Simulation summary

| crystal | symmetry | functional | remark | ΔH_mix relative to In2PSb (P-4m2) and Al2PSb (P-4m2) [meV per atom] |
|---|---|---|---|---|
| AlIn3P2Sb2 | Fmm2 | DFT (LDA) | doubtful: it includes the strain energy of another functional's geometry | -0.229 |